First-principles data

Task: estimate the r2SCAN meta-GGA result for CuRhCaSr (space group Amm2).
Answer: lightness (L*) 76, CIELAB a* 1, CIE 1976 b* coordinate 6 and C* (CIELAB color) 6

Q: What does HSE06 + spin-orbit coupling give for electrons in HgCd3Te4 (space group P-4m2)?
A: The thermopower S with 1e+18 carriers/cm³ at 900 K is -318 μV K⁻¹ and the thermopower S with 1e+19 carriers/cm³ at 900 K is -148 μV K⁻¹.

Task: estimate the r2SCAN meta-GGA result for FeSi2 (space group I4/mcm) (remark: not the ground state).
Answer: D(E) averaged from about 0.2 eV below to about 0.2 eV above EF 0.293 states/eV per atom, electron spin polarization in an energy window around EF -10.36 % and maximum local spin moment 1.359 Bohr magnetons

Q: What does r2SCAN+D3(BJ) give for GaInS2 (space group R3m) (uniaxial [0001] strain of +1%, laterally clamped) (remark: without LO-TO splitting)?
A: The maximum zone-center phonon frequency (no LO-TO splitting) is 340 cm⁻¹.

Q: What does HSE06 hybrid DFT give for the Mo 3d5/2 level in Mo3Gd2O12 (space group P-42_1m)?
A: The EB referred to the valence-band maximum (VBM) is 228.19 eV.

Task: estimate the r2SCAN+rVV10 result for GeC6P2H18Cl4 (space group P2_1/c).
Answer: net magnetic moment μ 0.00 μB/atom

Task: estimate the r2SCAN meta-GGA result for Ir2Y3Si2 (space group Cmcm).
Answer: modulus of elasticity in shear 60.6 GPa, E 157 GPa, ν 0.29, ρ_calc 8.41 g/cc, bulk modulus −V(∂P/∂V) 125 GPa and AU 0.14

Q: What does r2SCAN meta-GGA give for Au5Ag6Sb (space group Immm)?
A: The DOS at EF with SOC is 0.27 per eV per atom.

Task: estimate the PET-OMat-S (machine-learned potential) result for Y3Ge7 (space group Cmmm) (ε_biax = +3.6% in the (001) plane).
Answer: mean atomic volume 21.7 Å^3/atom

Q: What does r2SCAN meta-GGA give for IrRuMnV (space group F-43m)?
A: The C11 is 361 GPa, the C12 is 189 GPa and the C44 is 137 GPa.

Q: What does r2SCAN+U+rVV10 give for Sr3Cu2O4I2 (space group I4/mmm)?
A: The Cu 3d orbital occupancy per atom is 9.3, the occupied Cu 3d band center relative to the valence band maximum is -3.91 eV, the O 2p orbital occupancy per atom is 5.3, the occupied O 2p band center relative to the valence band maximum is -2.22 eV, the I 5p orbital occupancy per atom is 5.6 and the occupied I 5p band center relative to the valence band maximum is -1.30 eV.

Task: estimate the r2SCAN meta-GGA result for a C-for-Si substitution (C_Si) in hexagonal Ti5Si3 (sublattice concentration 1/12).
Answer: cell length a 7.384 angstrom, lattice parameter c 5.089 angstrom, ⟨dNN⟩ (dopant site, 11-fold coordination) 2.637 angstrom and volume change per atom -2.256 %